Calculated properties

r2SCAN+rVV10 predicts that CrMoSe2S2 [P-6m2] has a total spin moment of 0.00 μB per formula unit.
r2SCAN+rVV10 gives chromium aluminum gallium sulfide (Cr2AlGaS6) [Cm] (remark: another spin order may be lower) a net moment per formula unit of 6.0 μB.
r²SCAN predicts that MnRhPt intermetallic [Pmm2] has a net moment of 1.58 μB/formula unit.
r²SCAN predicts that copper silicide (Cu3Si2) [R-3m] has a magnetic moment per formula unit of 0.00 μB.